Cs2Y2PuS6 in C2/m | HSE06 hybrid DFT | calculated smallest direct gap: 2.24 eV
monoclinic KCaSiO3(OH) in P2_1, no. 4 | HSE06 hybrid DFT | calculated smallest direct gap: 6.12 eV | calculated energy gap including spin-orbit interaction: 6.12 eV
monoclinic BaAlNbO5 in C2/c, no. 15 | HSE06 hybrid DFT | calculated smallest direct gap: 4.52 eV | calculated energy gap including spin-orbit interaction: 4.47 eV
cubic Rb2LiLuF6 in Fm-3m, no. 225 | HSE06 hybrid DFT | calculated smallest direct gap: 9.21 eV | calculated energy gap including spin-orbit interaction: 9.06 eV | calculated spin-orbit-corrected direct band-gap energy: 9.06 eV